Calculated properties

When CaO3Ti in R3m is calculated with rigid-ion Morse (force field) (remark: doubtful), the unit cell volume (hexagonal axes) is 170.9 Å³ and the number of atoms in the cell is 15. We ran PET-OMAD-S (machine-learned potential) on AlIn in R-3m and found that its unit cell volume (hexagonal axes) is 127.4 Å³, its number of formula units Z is 3 and its volume per atom is 21.23 Å³. We ran AM05 on CsHgNaO2 in I4mm and found that its unit cell volume is 235.3 Å³, its number of atoms in the cell is 10 and its volume per atom is 23.53 Å³. When AgAuO2 in Pmmm is calculated with LDA, the unit cell volume is 56.72 Å³ and the number of atoms in the cell is 4. We ran r2SCAN on Pt3Rh in Pm-3m and found that its unit cell volume is 59.59 Å³, its number of formula units Z is 1 and its volume per atom is 14.90 Å³. We ran r2SCAN on N6Nb5 in Cmmm and found that its unit cell volume is 248.2 Å³ and its number of atoms in the cell is 22. We ran r2SCAN+rVV10 on CdPdCl6 in C2 and found that its unit cell volume (16 atoms) is 394.2 Å³. We ran MACE-MPA-0 (machine-learned potential) on CuIr4Ni3 in Amm2 and found that its unit cell volume (16 atoms) is 207.7 Å³.